Computed values

| formula | symmetry | functional | remark | magnetic moment per formula unit [μB] |
|---|---|---|---|---|
| Ca2Al2SiO7 | P212121 | DFT (r2SCAN) | - | 0.00 |
| inverse spinel cadmium orthostannate | No. 91 | DFT (r2SCAN) | - | 0.00 |
| La4MnFe3O12 | P-1 | DFT (r2SCAN) | another spin order may be lower | 1.0 |
| NbCoAl | No. 38 | DFT (PBE) | - | 0.01 |
| Ba6In2N | Fm-3m | DFT (r2SCAN) | - | 2.83 |
| HfVFe4 | No. 194 | DFT (PBE) | another spin order may be lower | 4.87 |
| InS | Pbca | DFT (r2SCAN) | - | 0.00 |
| CoMoN2 | No. 186 | DFT (LDA) | another spin order may be lower | 0.80 |
| Co4CuAgAl2 | Cmmm | PBEsol+SOC | another spin order may be lower | 4.34 |
| BiU2N2 | I4/mmm | DFT (PBE) | - | 3.03 |
| FeMoO3 | No. 148 | r2SCAN+U | - | 2.0 |
| Hf16C5N3 | No. 166 | DFT (r2SCAN) | - | 0.86 |
| CaCu2O3 | No. 65 | r2SCAN+U | - | 0.00 |
| Ni2RhPt9 | P4/mmm | DFT (r2SCAN) | - | 5.9 |
| Pb2GeF6 | P31m | DFT (r2SCAN) | - | 0.00 |
| CrFe2Co2Ni7 | P-4m2 | DFT (LDA) | another spin order may be lower | 11.49 |
| BaEu2Au2As2 | No. 71 | DFT (PBE) | - | 13.82 |
| wurtzite-stannite Ag2ZnGeS4 | - | DFT (r2SCAN) | - | 0.00 |
| Li2BaMo2O8 | C2/c | DFT (r2SCAN) | - | 0.00 |
| CoNi5 | No. 189 | DFT (r2SCAN) | - | 5.38 |
| SbTe | P-3m1 | optB86b-vdW | - | 0.00 |
| MnFeSi5 | No. 63 | DFT (r2SCAN) | - | 0.00 |
| NiRu3Os6Cu6Zn2H2 | P3m1 | DFT (r2SCAN) | - | 0.00 |
| grossular garnet Ca3Al2Si3O12 | - | DFT (r2SCAN) | - | 0.00 |